Calculated properties

crystal	space group	system	method	remark	surface energy [J/m²]
Nb₅GaC₂ (niobium gallium carbide)	Immm, orthorhombic	(010) slab	r²SCAN	-	2.32
KAgMo6S6	P-6	(11-20) surface	r²SCAN	-	0.26
La₂FeSnO₆ (lanthanum iron tin oxide)	R-3, rhombohedral	(11-20) slab, d_slab = 8.7 Å	PET-OMat-S (machine-learned potential)	not the ground state	0.93
YbPdBi	F-43m	(110) surface, ending in YbPdBi over YbPdBi	r2SCAN+rVV10	-	1.13
Ti2Be17	R-3m	(11-20) surface	r²SCAN	-	2.65
(001) intermetallic BaIrIn₂ surface	Cmcm, orthorhombic	d_slab = 8.1 Å	r2SCAN+SOC	doubtful: it includes the strain energy of another functional's geometry	0.80
ZrWGe (zirconium tungsten germanide)	Pnma, orthorhombic	(100) slab, d_slab = 14.0 Å	vdW-DF3-opt1	doubtful: it includes the strain energy of another functional's geometry	3.04
Fe₃Ga₄Si (iron gallium silicide)	P-1, triclinic	(01-1) slab	r²SCAN	perhaps lowered by a distortion	1.08